Simulation summary

Compound & Symmetry & Method & Remark & Result \\
\hline
InPbTe2 & P4/mmm & DFT-PBEsol & - & unit cell volume (Z = 1) 125.5 Å³; volume per atom 31.37 Å³ \\
ScIr2B2 & I4/mmm & DFT-r2SCAN & - & unit cell volume 123.1 Å³; number of formula units Z 2; volume per atom 12.31 Å³ \\
Cd1 Cu2 Ge1 S2 Se2 & C2 & DFT-r2SCAN & - & unit cell volume 341.9 Å³; number of formula units Z 2; volume per atom 21.37 Å³ \\
Au2 Ba1 Pd1 & R-3m & DFT (LDA) & - & unit cell volume (hexagonal axes, 12 atoms) 289.0 Å³; volume per atom 24.08 Å³ \\
Ca2 Cu1 Ir1 N2 & Pmmm & DFT-r2SCAN & - & unit cell volume (Z = 1) 95.56 Å³ \\
Yb2O2Se & P-3m1 & MACE-MPA-0 (machine-learned potential) & doubtful: it relaxed to a cell whose proportions differ from the given one's by over 8% & unit cell volume 93.80 Å³; number of formula units Z 1; volume per atom 18.76 Å³ \\
Cl2 Hf1 O1 Zr1 & P3m1 & r2SCAN+rVV10 & - & unit cell volume (Z = 1) 89.05 Å³; volume per atom 17.81 Å³ \\
BaCa7Br8F8 & Pmm2 & vdW-DF3-opt2 & - & unit cell volume 488.6 Å³; number of atoms in the cell 24; volume per atom 20.36 Å³ \\
CuPt-ordered InGaSb2 & R3m & TPSS & - & unit cell volume (hexagonal axes) 392.1 Å³; number of formula units Z 3; volume per atom 32.67 Å³ \\
Sr2CdGe2OS6 & P-421m & optB86b-vdW & - & unit cell volume (24 atoms) 574.8 Å³ \\
Ag1 Cu1 Zn4 & C2/m & r2SCAN+SOC & - & unit cell volume 167.7 Å³; number of atoms in the cell 12 \\
Mg3Zn3S2Se4 & Cm & DFT-HSE06 & - & unit cell volume (24 atoms) 564.0 Å³ \\
Ga4 Nb1 Ta3 & Cm & DFT-r2SCAN & - & unit cell volume 259.9 Å³; number of formula units Z 2; volume per atom 16.24 Å³ \\
Cd3 N4 W1 & I-42m & DFT-r2SCAN & - & unit cell volume 246.6 Å³; number of formula units Z 2 \\
Hf1 Po1 S1 & P3m1 & r2SCAN+rVV10 & - & unit cell volume (Z = 1) 82.20 Å³; volume per atom 27.40 Å³ \\
iron vanadate & Cc & r2SCAN+U & - & unit cell volume (Z = 4) 527.0 Å³; volume per atom 21.96 Å³ \\